Computed values

DFT-r2SCAN predicts that hexagonal TaNb2CN2 (#187) has a unit cell volume of 66.22 Å³ and a number of formula units Z of 1.
DFT-PBEsol gives trigonal Hf2CrN (#164) a unit cell volume (8 atoms) of 117.0 Å³ and a volume per atom of 14.62 Å³.
DFT-PBEsol gives cubic Sr2Ge (#225) a unit cell volume (Z = 4) of 434.6 Å³ and a volume per atom of 36.22 Å³.
DFT-r2SCAN predicts that monoclinic Zn15NbO16 (#8) has a unit cell volume of 787.8 Å³ and a number of formula units Z of 2.
DFT-r2SCAN gives tetragonal BaMn2C2 (#139) a unit cell volume (10 atoms) of 152.8 Å³.
DFT-r2SCAN predicts that monoclinic TaTeCl3 (#13) has a unit cell volume (Z = 4) of 573.8 Å³.
DFT-r2SCAN gives orthorhombic Zn3(BO3)(PO4) (#33) a unit cell volume (Z = 4) of 507.4 Å³.
r2SCAN+D3(BJ) gives rhombohedral AlS (#166) a unit cell volume (hexagonal axes, Z = 6) of 260.3 Å³.
PET-OMAD-S (machine-learned potential) gives monoclinic Y6ScAlN8 (#12) a unit cell volume of 421.3 Å³ and a number of formula units Z of 2.
PET-OMat-S (machine-learned potential) predicts that Hf4MnPd3 (P4/mmm) has a unit cell volume of 141.1 Å³ and a number of formula units Z of 1.
DFT-PBEsol gives monoclinic HfSn2GeO8 (#10) a unit cell volume (Z = 1) of 138.5 Å³ and a volume per atom of 11.54 Å³.
SevenNet-l3i5 (machine-learned potential) predicts that PdPt3In4 (Im-3m) has a unit cell volume of 293.5 Å³ and a number of formula units Z of 2.
DFT-r2SCAN predicts that monoclinic HfNF (#14) has a unit cell volume (12 atoms) of 148.7 Å³.
r2SCAN+rVV10 predicts that RbKLi2O2 (C2/m) has a unit cell volume of 363.6 Å³ and a number of formula units Z of 4.
DFT-PBEsol gives tetragonal Y4NbN5 (#79) a unit cell volume of 266.2 Å³ and a number of atoms in the cell of 20.
r2SCAN+rVV10 predicts that tetragonal CoTe (#129) has a unit cell volume (Z = 2) of 87.88 Å³.
r2SCAN+rVV10 gives rhombohedral LiTiIO6 (#148) a unit cell volume (hexagonal axes) of 634.5 Å³ and a number of atoms in the cell of 54.
r2SCAN+rVV10 predicts that orthorhombic C6H3OP (#62) has a unit cell volume (Z = 4) of 593.6 Å³ and a volume per atom of 13.49 Å³.
DFT-r2SCAN gives orthorhombic MnCoAs (#62) a unit cell volume (12 atoms) of 159.4 Å³.
DFT-PBEsol gives orthorhombic Mo3TiC4 (#65) a unit cell volume of 160.7 Å³ and a number of formula units Z of 2.
DFT-HSE06 predicts that tetragonal LaNiRuGe2 (#119) has a unit cell volume (10 atoms) of 179.0 Å³.
DFT-r2SCAN gives triclinic BaV8O21 (#2) a unit cell volume (60 atoms) of 796.8 Å³.
r2SCANh gives monoclinic CuZnGaSe3 (#8) a unit cell volume (Z = 2) of 265.4 Å³ and a volume per atom of 22.12 Å³.
DFT-PBE gives hexagonal CO2 (#180) a unit cell volume (Z = 3) of 75.08 Å³.
rigid-ion Morse (force field) gives orthorhombic SrZrO3 (#74) a unit cell volume of 282.0 Å³ and a number of atoms in the cell of 20.
vdW-DF-C09 gives rhombohedral AgTaP2 (#166) a unit cell volume (hexagonal axes) of 202.1 Å³ and a number of formula units Z of 3.
DFT-r2SCAN gives rhombohedral YNpMg2Ni8 (#160) a unit cell volume (hexagonal axes) of 503.6 Å³ and a number of atoms in the cell of 36.
r2SCAN+rVV10 gives orthorhombic BaEr2Se4 (#62) a unit cell volume of 783.7 Å³ and a number of atoms in the cell of 28.
DFT-r2SCAN gives tetragonal Ca2MnPd3As4 (#115) a unit cell volume of 191.3 Å³ and a number of formula units Z of 1.
DFT-r2SCAN predicts that cubic TbCu4Ag (#216) has a unit cell volume (Z = 4) of 355.4 Å³.
SevenNet-l3i5 (machine-learned potential) gives tetragonal Bi2RuVO6 (#123) a unit cell volume of 123.8 Å³, a number of formula units Z of 1 and a volume per atom of 12.38 Å³.
Stillinger-Weber (force field) gives Cd2Hg3Zn3Te8 (P3m1) a unit cell volume of 505.7 Å³ and a number of atoms in the cell of 16.